Calculated properties

formula, space group, system, method, remark, result
monoclinic SrRuN3, P2/m, at a temperature of 600 K, r²SCAN, -, frequency at which the normalised accumulated lattice thermal conductivity for 100 nm crystallites reaches 50% 63 cm⁻¹; frequency at which the normalised accumulated lattice thermal conductivity for 100 nm crystallites reaches 90% 228 cm⁻¹
orthorhombic Nb2V10Au3Hg(201) slab, Pmmm, -, PBEsol, -, workfunction 3.94 eV
Aurivillius-phase Bi2NbO5F, Pca2_1, -, r²SCAN, -, energy spacing of the two uppermost valence bands 0.02 eV
trigonal PbCdSSe, P3m1, -, PET-OMat-S (machine-learned potential), -, cell volume per atom 29.2 Å³ per atom
tetragonal TiV4Fe5, P4/mmm, -, r²SCAN, -, bulk elastic modulus 116 GPa
La3CoAlS7, P63, -, r²SCAN, -, first-neighbor distance r(Al–S) 2.22 Å; first-neighbor distance r(Co–S) 2.46 Å; first-neighbor distance r(La–S) 2.89 Å
SrCuAs(10-10) on top of cubic SrZrO3(100), -, -, r²SCAN+rVV10, -, work per unit area to separate the interface into two free surfaces 1.09 J/m2; closest atomic contact across the interface 2.02 Å; interface dipole barrier 1.06 eV
orthorhombic BiVO4(010) on top of CdO(100), -, -, r²SCAN+rVV10, -, work per unit area to separate the interface into two free surfaces 0.78 J/m2; closest atomic contact across the interface 2.11 Å; interface dipole barrier 1.13 eV
tetragonal Ir3Ni(100) slab, I4/mmm, 3.7 Å slab, r²SCAN, -, workfunction 5.55 eV
A-La2O3, -, Au on the La site (Au_La), r²SCAN with HSE06 band edges, further charges may be stable, zero-phonon energy for hole capture at a centre of charge -1 2.73 eV; reorganization energy for hole capture by the q = -1 defect 1.54 eV; mean phonon energy of the q → q + 1 hole-capture transition with q = -1 37 meV; lower limit on the Huang–Rhys factor for hole capture by a center of charge -1 41.6; classical NMP hole-capture barrier (initial charge state -1) 0.23 eV; PL peak position for radiative hole capture by the -1 charge state 1.18 eV
rhombohedral Ba4GeO6, R-3c, -, r²SCAN, -, cell volume per atom 17.2 Å³ per atom
rhombohedral Sc2(SeO3)3·3H2O, R3c, -, r²SCAN, -, NLO coefficient d_powder 1.25 pm/V; maximum SHG coefficient d for parallel pump and harmonic polarizations 2.89 pm/V; nonlinear optical Miller delta δM 0.160 pm/V
orthorhombic Ba2(CO3)F2, Pbcn, at a temperature of 300 K, r²SCAN, -, κph 1.3 W m-1 K-1; lattice thermal conductivity κ_pure of isotopically pure material 1.3 W m-1 K-1; lattice thermal conductivity including grain-boundary scattering (100 nm grains) 1.1 W m-1 K-1; constant-volume heat capacity 1.97 MJ/(m³ K)
LaBiO3, R3c, -, r²SCANh, -, εs 20.0
monoclinic Li2TlCrF6, C2/c, -, r²SCAN+U, -, Weiss temperature θW 0.94 K
monoclinic CrTiVSe4, Cm, -, r²SCAN, -, hole effective mass along [010] 2.6 m_e; effective hole mass along a direction tilted 10° from the c axis 3.3 m_e; mh at 10° to the (100) plane normal 8.3 m_e